Calculated properties

| compound | symmetry | case | functional | result |
|---|---|---|---|---|
| Zr4NiIn | P4/mcc | at 6 GPa | AM05 | N(E) within ~0.4 eV of EF 1.272 states/eV per atom |
| MnCoRuSn | Pmmm, no. 47 | - | DFT-r2SCAN | N(E) within ~0.4 eV of EF 0.679 states/eV per atom; DOS spin polarization near EF -4.58 %; highest zone-center phonon frequency of the computed cell 275.9 cm⁻¹; max. atomic spin moment ms 3.755 Bohr magnetons; alloy formation enthalpy from the P4/mmm parent compounds MnCo2Sn and MnRu2Sn 32.62 meV atom⁻¹ |